hexagonal CaAuSi in No. 194 was studied in r2SCAN, where its conventional cell volume (Z = 2) equals 131.5 Å³.
Within r2SCAN, tetragonal manganese antimony nitride in No. 115 is found to have a conventional cell volume of 74.45 Å³, a number of atoms in the cell of 5 and a volume per atom of 14.89 Å³.
monoclinic Ca5Mg4N6 in No. 12 was studied in r2SCAN, where its conventional cell volume equals 429.9 Å³ and its number of formula units Z equals 2.
Within GFN1-xTB (tight binding), tetragonal WIr8 in No. 139 is found to have a conventional cell volume (18 atoms) of 276.7 Å³.
monoclinic ZnNiPdO4 in No. 10 was studied in r2SCAN+U, where its conventional cell volume equals 76.51 Å³, its number of formula units Z equals 1 and its volume per atom equals 10.93 Å³.
orthorhombic Ba3AlSn2 in No. 62 was studied in r2SCAN, where its conventional cell volume (Z = 4) equals 948.0 Å³.
tetragonal LiCuGe in No. 129 was studied in r2SCAN+rVV10, where its conventional cell volume equals 91.38 Å³ and its number of atoms in the cell equals 6.
Within PBEsol, VSn2 in Fddd is found to have a conventional cell volume (Z = 16) of 942.8 Å³ and a volume per atom of 19.64 Å³.
Within r2SCAN+rVV10, monoclinic Rb2AmBr6 in No. 12 is found to have a conventional cell volume (18 atoms) of 619.7 Å³.
rhombohedral Sr2RhZn in No. 160 was studied in r2SCAN+rVV10, where its conventional cell volume (hexagonal axes, 12 atoms) equals 382.3 Å³.
hexagonal InSn in No. 194 was studied in MACE-MPA-0 (machine-learned potential) (remark: doubtful: it relaxed to a cell whose proportions differ from the given one's by over 8%), where its conventional cell volume (Z = 2) equals 118.8 Å³.
Within RPBE, half-Heusler lithium zinc phosphide is found to have a conventional cell volume of 196.6 Å³, a number of formula units Z of 4 and a volume per atom of 16.38 Å³.
β-TeO2 in Pbca was studied in HSE06+D3, where its conventional cell volume equals 376.6 Å³ and its number of atoms in the cell equals 24.
B1 zirconium monocarbide was studied in LDA, where its conventional cell volume (Z = 4) equals 100.0 Å³ and its volume per atom equals 12.50 Å³.
tetragonal BaZnNF in No. 129 was studied in LAK, where its conventional cell volume (Z = 2) equals 132.4 Å³.
Within PBEsol, triclinic Sr4Ru2CoNiSi4 in No. 1 is found to have a conventional cell volume of 549.0 Å³, a number of atoms in the cell of 24 and a volume per atom of 22.88 Å³.